First-principles data

* CuSnO2 in P4mm, #99: PBE+D3(BJ) cell volume V 62.22 Å³, number of atoms in the cell 4
* CaLaCr2O6 in Pc: PBE+U cell volume V (Z = 2) 232.2 Å³, volume per atom 11.61 Å³
* HgTeSeS in C2/m: LDA (remark: doubtful: it relaxed to a cell whose proportions differ from the given one's by over 8%) cell volume V (Z = 4) 392.1 Å³
* Ti2O3F in Imm2, #44: r²SCAN cell volume V 144.1 Å³, number of atoms in the cell 12
* ordered CuGaS1.5Se0.5 in C2, #5: PBE+D4+U cell volume V 307.4 Å³, number of atoms in the cell 16
* Cu2SnPS4F in P21: r2SCAN+rVV10 cell volume V 668.5 Å³, number of atoms in the cell 36, volume per atom 18.57 Å³
* In2AuPd5 in I4/mmm, #139: r2SCAN+SOC cell volume V (16 atoms) 260.7 Å³
* NbTaTiC3 in I4mm, #107: PBEsol cell volume V (12 atoms) 128.0 Å³
* La4CuTi2O11 in Amm2: HSE06 cell volume V 529.9 Å³, number of atoms in the cell 36, volume per atom 14.72 Å³
* SnGeO in Cmcm, #63: r2SCAN+rVV10 cell volume V (Z = 52) 2933 Å³
* Sc2LiSbO6 in R3, #146: r²SCAN cell volume V (hexagonal axes, 30 atoms) 337.8 Å³
* AlCuAgTa in P4mm, #99: SevenNet-0 (machine-learned potential) (remark: doubtful: it relaxed to a cell whose proportions differ from the given one's by over 8%) cell volume V 59.69 Å³, number of atoms in the cell 4
* V2ZrC2 in Immm, #71: r²SCAN cell volume V 123.2 Å³, number of formula units Z 2
* In4BSb5 in R3m, #160: HISS cell volume V (hexagonal axes, Z = 3) 932.4 Å³
* AlInScN3 in Imm2, #44: PET-OMAD-S (machine-learned potential) cell volume V (Z = 2) 129.0 Å³
* ordered InP0.25As0.5Sb0.25 in R3m, #160: PBEsol cell volume V (hexagonal axes, 24 atoms) 697.2 Å³, volume per atom 29.05 Å³
* PuPaO4 in R-3m, #166: r²SCAN cell volume V (hexagonal axes) 244.4 Å³, number of formula units Z 3
* In2TiO5 in Pnma: r²SCAN cell volume V 380.8 Å³, number of atoms in the cell 32, volume per atom 11.90 Å³
* Rh4Hf3Sc in Pmmm, #47: r²SCAN cell volume V (Z = 1) 137.0 Å³, volume per atom 17.12 Å³
* BaPbHf2O6 in Fm-3m: r²SCAN cell volume V (Z = 4) 573.8 Å³, volume per atom 14.34 Å³
* BaSrPBr in R3m: r²SCAN cell volume V (hexagonal axes, 12 atoms) 417.2 Å³, volume per atom 34.77 Å³
* Ba2LaAg2TaO8 in P4/mmm: r²SCAN cell volume V (Z = 1) 206.6 Å³
* Na4CuO3 in Cc: r2SCAN+U+rVV10 cell volume V 455.4 Å³, number of formula units Z 4, volume per atom 14.23 Å³
* Rb2SiI6 in Fm-3m: r2SCAN+rVV10 cell volume V 1406 Å³, number of formula units Z 4